DFT results

formula	space group	case	theory	tensile surface stress averaged over directions [N/m]
lanthanum platinum germanide LaPt₂Ge₂	P4/nmm, tetragonal	(101) surface plane, top layer half a layer of La, then PtGe	r2SCAN	1.1